Calculated properties

[r²SCAN] MgCuP (P6̄2m): interband ε_2 at 0.5 eV = 0.04, interband ε_2 at 0.75 eV = 0.07, interband ε_2 at 1 eV = 0.30, interband ε_2 at 1.25 eV = 0.56, interband ε_2 at 1.5 eV = 1.0, interband ε_2 at 2 eV = 3.3
[r²SCAN+rVV10] amorphous Si72Ca17Y11 oxide (remark: a learned potential made the glass; this method failed its lab check; its conductivities tend to be low): Allen–Feldman (AF) thermal conductivity at T = 300 K = 0.783 W m⁻¹ K⁻¹, 300 K thermal diffusivity = 0.418 mm²/s
[PBEsol] Fe₂PtNi₃ (P4/mmm): length of lattice vector a = 2.564 angstrom, unit-cell parameter c = 10.58 angstrom, volumetric mass density = 11.53 g/cm³, ⟨d_NN⟩ = 2.492 angstrom, shortest Pt–neighbor distance in the first coordination shell = 2.564 angstrom, distance from platinum to the furthest atom in its first coordination sphere = 2.632 angstrom
[PET-OMat-S (machine-learned potential)] V₆Mn₄CoPd (I4/mmm) (remark: without LO-TO splitting): highest Γ-point phonon frequency = 317 cm-1
[r²SCAN] V3W3Ge2 (R32): L* (CIELAB colour) = 81, a* = 0.00, CIELAB yellow-blue coordinate b* = 1, C* (CIELAB color) = 1
[rigid-ion Morse (force field)] SnSi3O8 (C2), +3% biaxial strain in the (001) plane: average volume per atom = 15.9 Å3/atom
[vdW-DF-cx] TiPtNiZn (I-4m2): calculated E_g = 0.00 eV
[r²SCAN] Zn₂MnPd₂O₈ (C2/m): zinc electric field gradient (V_zz) = 2.14 ×10²¹ V/m², η of the EFG at Zn = 0.35, magnitude of C_Q(Zn) = 6.32 MHz, highest Zn NQR frequency = 1.85 MHz, manganese electric field gradient (V_zz) = -2.04 ×10²¹ V/m², η of the EFG at Mn = 0.11
[r²SCAN] NaSr₃NbO₆ (R3̄c), at a temperature of 600 K: force from third-order IFCs as % of that from second-order IFCs at classical thermal displacements = 23, 4ph percentage of the scattering rate of heat-carrying modes = 12, percentage of κ_lat carried by phonon coherences = 28
[r²SCAN+rVV10] Pmc21 AlGaN2(010) [wurtzite (10-10)] on P63mc GaN(10-10): work of separation per unit area = 4.11 J m⁻², minimum distance across the interface d_min = 1.94 angstrom, potential step due to the interface dipole = -0.120 eV
[r²SCAN+rVV10 shifted to the HSE06 gap] Pb₂GeI₆ (R3̄m): n_o(589 nm) = 2.82, refractive index n_c at 589 nm = 2.74
[r²SCAN+rVV10] C12H26N6O8 (P-1): N 2p orbital occupancy per atom = 4.2, barycentre of the filled part of the N 2p band referenced to the valence band edge E_v = -4.65 eV